Simulation summary

compound, symmetry, functional, result
MoSe2, P-6m2, r2SCAN+rVV10, cell volume (3 atoms) 67.68 Å³
Zn2Sn2As3Sb, C2, r2SCAN, volume of the conventional unit cell 428.3 Å³; number of formula units Z 2
TiO2, I4/mmm, HSE06, cell volume V 282.0 Å³; number of atoms in the cell 24
MoAs4, C2/c, r2SCAN, volume of the conventional unit cell (Z = 4) 396.2 Å³; volume per atom 19.81 Å³